compound; space group; case; theory; remark; result
BaAg2MgV2O8; P-3; O vacancy, site 6g at 0.09 0.33 0.68; r²SCAN with HSE06 band edges; -; photoluminescence linewidth at 300 K for recombination of a valence-band hole with the defect in charge state +1 0.60 eV
monoclinic La₆P₃SeS₂; No. 12; -; r²SCAN+rVV10; -; "modulus of elasticity in shear 45.9 GPa; E-modulus 116 GPa; ν 0.26; crystal density 5.49 g/cc; incompressibility K 80.2 GPa; universal elastic anisotropy index 1.3"
triclinic C₃H₈N₁₀O₄; No. 2; -; r²SCAN+rVV10; -; "hull distance 493 meV atom⁻¹; E_coh per atom 4.12 eV/atom; crystal density 1.81 g/cc"
monoclinic Y₂Zr₃Ir₂; No. 12; -; r²SCAN; -; "minimum zirconium–iridium bond distance d_min 2.67 Å; minimum yttrium–iridium bond distance d_min 3.04 Å"
MoO₂(100) [P4₂/mnm] deposited on MgWO₄(010) [P2/c]; -; -; r²SCAN+rVV10; this method failed a lab check: work of separation; work per unit area to separate the interface into two free surfaces 0.902 J m-2
hexagonal SrPd₃Cu₂; No. 191; -; r²SCAN; -; "Pd quadrupolar coupling magnitude 138 MHz; max. NQR freq. (Pd) 39.3 MHz; zz component of the Cu electric-field-gradient tensor in its principal axis system -4.95 ×10²¹ V/m²; η of the EFG at Cu 0.00; Cu quadrupolar coupling magnitude 26.3 MHz; max. NQR freq. (Cu) 13.2 MHz"
CePt3; Pm-3m; -; r²SCAN; -; "unscreened Drude plasma frequency ħω_p 1.09 eV; ħω of the lowest plasmon 13.48 eV; fraction of incident sunlight absorbed by an opaque specimen 46 %; daylight transmission at 10 nm thickness 13 %; average interband contribution to Im(ε) in the 800–2500 nm range 29"
trigonal Zr₃S₂Se₄; No. 164; -; rVV10; -; minimum optical phonon frequency ω_min at the Γ point (imaginary modes negative) 21.87 cm⁻¹
cubic Ti₃W; No. 225; -; r²SCAN; -; "elastic modulus c11 191 GPa; elastic modulus c12 134 GPa; elastic modulus c44 8.5 GPa"
trigonal ordered GaSe₀.₅S₀.₅; No. 164; absolute temperature 300 K; r²SCAN+rVV10; -; "cubic force at classical thermal amplitudes (% of harmonic) 17; 100 × τ_4ph⁻¹/τ_total⁻¹ for heat-carrying modes 9; off-diagonal contribution to lattice thermal conductivity in percent 0.00"
monoclinic Y₄PNSe₂; No. 10; -; r²SCAN; -; "Se 4p orbital occupancy per atom 4.7; occupied Se 4p band centre relative to EF -4.45 eV"
Y₂GeCl₂; -; 2D sheet; r²SCAN+D3(BJ)-ATM; -; ionization potential 4.43 eV
cubic Cs₂NaTlBr₆; No. 225; -; r²SCAN+rVV10; -; "hull distance 9 meV atom⁻¹; E_coh per atom 2.86 eV/atom; crystal density 4.65 g/cc; formation energy E_f calculated with spin–orbit coupling (SOC) -1.454 eV/atom"
triclinic Ta₈Nb₂Al; No. 2; -; r²SCAN; -; "unscreened Drude plasma frequency ħω_p 4.03 eV; lowest principal unscreened plasma frequency 3.61 eV; ħω of the lowest plasmon 21.09 eV; plasmonic figure of merit −ε′/ε″ at 633 nm 0.39; fraction of incident sunlight absorbed by an opaque specimen 34 %; daylight transmission at 10 nm thickness 27 %"
Ca7NbSi2N9; P21/m; holes; HSE06 + spin-orbit coupling; -; "S (600 K, doping 1e+18 cm⁻³) 698 uV/K; S (600 K, doping 1e+19 cm⁻³) 500 uV/K; S (600 K, doping 1e+20 cm⁻³) 304 uV/K; S (600 K, doping 1e+21 cm⁻³) 124 uV/K"
rhombohedral RbCd₄P₂As; No. 166; -; r²SCAN; doubtful: the gap is so narrow that the bands may be inverted; hole effective mass (harmonic mean over directions) 0.085 m_e